DFT results

Compound, Space group, Method, Remark, Result
Mg4S3Te, "Amm2, #38", MACE-MPA-0 (machine-learned potential), -, unit-cell volume (16 atoms) 414.5 Å³
Pt2Ag, "P21/m, #11", DFT (LDA), -, cell volume 181.4 Å³; number of formula units Z 4
In2Al3N5, "R3m, #160", r2SCAN+D3(BJ), -, "unit-cell volume (hexagonal axes, 30 atoms) 368.5 Å³"
In2Ga2AlSb5, "Imm2, #44", DFT-PBE, -, unit cell volume 650.7 Å³; number of atoms in the cell 20
BiScO4, Cmmm, DFT-r2SCAN, -, cell volume (Z = 2) 154.6 Å³; volume per atom 12.88 Å³
MoSSe, "P3m1, #156", GFN1-xTB (tight binding), doubtful: it relaxed to a cell whose proportions differ from the given one's by over 8%, unit cell volume 170.3 Å³; number of formula units Z 3; volume per atom 18.92 Å³
AgCuSO4, "I-4, #82", rVV10, -, cell volume (Z = 2) 191.6 Å³
BaPb2V6O18, "C2, #5", DFT-PBEsol, -, conventional cell volume 806.1 Å³; number of atoms in the cell 54
KGdMgS3, P21/m, r2SCAN+rVV10, -, unit cell volume 324.0 Å³; number of formula units Z 2
Zr3NbC4, "R-3m, #166", SevenNet-0 (machine-learned potential), -, unit cell volume (hexagonal axes) 304.8 Å³; number of atoms in the cell 24; volume per atom 12.70 Å³
Ag6Br5Cl, P3m1, r2SCAN+rVV10, -, cell volume (Z = 1) 318.7 Å³
CaMnF6, "C2/m, #12", DFT-HSE06, -, cell volume (16 atoms) 255.5 Å³
TiGe2O6, "C2/c, #15", DFT-r2SCAN, -, unit cell volume (Z = 4) 463.0 Å³
HfTiGe2O8, "Pmmm, #47", DFT-r2SCAN, -, cell volume (12 atoms) 125.3 Å³
ScRhZn2, I4/mmm, DFT (LDA), -, cell volume V 114.2 Å³; number of atoms in the cell 8; volume per atom 14.27 Å³
In2GaAlP4, "P3m1, #156", TM, -, volume of the conventional unit cell 181.3 Å³; number of formula units Z 1; volume per atom 22.66 Å³
Zr2ZnAl3, "P63/mmc, #194", DFT-PBEsol, -, cell volume V 203.9 Å³; number of formula units Z 2
CsPtGa4Si2, "P4/mmm, #123", DFT-r2SCAN, -, cell volume V (Z = 1) 183.7 Å³; volume per atom 22.96 Å³
Cs2PdTe2, "Immm, #71", r2SCAN+rVV10, -, volume of the unit cell 377.7 Å³; number of formula units Z 2
La2Zn5Al, "Amm2, #38", r2SCAN+rVV10, -, conventional cell volume (16 atoms) 321.6 Å³
CdMgTe2, "P3m1, #156", DFT-PBEsol, -, unit cell volume 134.4 Å³; number of formula units Z 1
Rb2Pt4Se3S3, "P1, #1", DFT-HSE06, -, unit-cell volume (12 atoms) 311.5 Å³
Sr4PbTeSe4, I4/m, SevenNet-l3i5 (machine-learned potential), -, unit cell volume (Z = 2) 648.8 Å³
orthorhombic LaYO3, Pnma, MACE-MPA-0 (machine-learned potential), -, unit cell volume 310.3 Å³; number of atoms in the cell 20
simple cubic bismuth, -, SevenNet-0 (machine-learned potential), -, unit cell volume (1 atom) 35.27 Å³
Ba2PI, R3m, DFT-r2SCAN, -, "unit cell volume (hexagonal axes, Z = 3) 488.8 Å³"
AlVGe2, R3m, DFT-PBEsol, -, unit cell volume (hexagonal axes) 194.6 Å³; number of formula units Z 3
NaCl3 (sodium trichloride), "R-3m, #166", MS1, -, "volume of the unit cell (hexagonal axes, 12 atoms) 351.5 Å³"
Ca2SnF8, "C2/m, #12", MACE-MPA-0 (machine-learned potential), -, unit cell volume 322.6 Å³; number of atoms in the cell 22
In4S2Se3Te, "Pm, #6", rev-vdW-DF2, -, cell volume V (10 atoms) 268.4 Å³; volume per atom 26.84 Å³
K2LiAsF6, "Pmmn, #59", DFT-r2SCAN, -, conventional cell volume (20 atoms) 288.2 Å³
cotunnite hafnia, "Pnma, #62", DFT-r2SCAN, -, cell volume (Z = 4) 118.9 Å³